Simulation summary

formula & symmetry & system & functional & electronic heat capacity coefficient γ [mJ/(mol K²)] \\
\hline
monoclinic NiVO$_{4}$ & C2/m & +3% strain along [010], no Poisson relaxation & PBEsol+DMFT & 19.062 \\